First-principles data

Crystal; Space group; Method; Conventional cell volume (Z = 4) [Å³]; Volume per atom [Å³]
orthorhombic SrRuAl₂; Cmcm, orthorhombic; r²SCAN; 355.0; 22.18